First-principles data

AlGaO3 (R32), aluminum vacancy (V_Al) diffusion, ion charge: 3, path: the easiest
functional: r2SCAN on a learned potential's paths
migration barrier via the ion's own sites only: 1.53 eV